Simulation summary

Crystal, Space group, Method, Result
TiCrP, P-62m, r2SCAN + spin-orbit coupling, MCA constant 0.091 MJ/m³; magnetic anisotropy ΔE 0.022 meV per magnetic atom; spin magnetization μ₀M 0.08 T
Y2MnNi3As4, P-4m2, r2SCAN + spin-orbit coupling, MCA constant -0.071 MJ/m³; magnetic anisotropy ΔE -0.073 meV per magnetic atom
VPd9Zn2, P4/mmm, r2SCAN + spin-orbit coupling, MCA constant -0.018 MJ/m³; magnetic anisotropy ΔE -0.020 meV per magnetic atom
V8Mn2Fe, C2/m, r2SCAN + spin-orbit coupling, MCA constant 0.086 MJ/m³; magnetic anisotropy ΔE 0.011 meV per magnetic atom
CsLiMnSe2, I-4m2, r2SCAN + spin-orbit coupling, MCA constant 0.16 MJ/m³; magnetic anisotropy ΔE 0.13 meV per magnetic atom
K2Co(OH)6, R-3, r2SCAN + spin-orbit coupling, MCA constant 0.024 MJ/m³; magnetic anisotropy ΔE 0.021 meV per magnetic atom
AgMnCl3, R-3, r2SCAN + spin-orbit coupling, MCA constant -0.18 MJ/m³; magnetic anisotropy ΔE -0.13 meV per magnetic atom
FeCo7Ir2, P-1, r2SCAN + spin-orbit coupling, MCA constant 3.07 MJ/m³; magnetic anisotropy ΔE 0.28 meV per magnetic atom; anisotropy field 4.5 T; hardness parameter κ 1.14; theoretical maximum energy product 594 kJ/m³; spin magnetization μ₀M 1.73 T